Simulation summary

We ran DFT-r2SCAN on ZnCO3 (Pnma) (at 600 K) and found that its κ_L along a in a single 100 nm grain is 1.7 W m⁻¹ K⁻¹, its b-axis lattice thermal conductivity of a single 100 nm grain is 1.8 W m⁻¹ K⁻¹ and its c-axis κ_ph within one 100 nm crystallite is 1.8 W m⁻¹ K⁻¹.
We ran DFT-r2SCAN on Zn3Pt2NiY3 (P-62m) and found that its lightness in the CIE L*a*b* color space is 78, its colour parameter a* is -7, its colour coordinate b* is 2 and its C* (CIELAB color) is 7.
When RhBiSe (P2_1/c) is calculated with DFT-HSE06, the theoretical energy band gap is 0.00 eV.
We ran WC on TiIrGa (P63/mmc) and found that its theoretical energy band gap is 0.00 eV.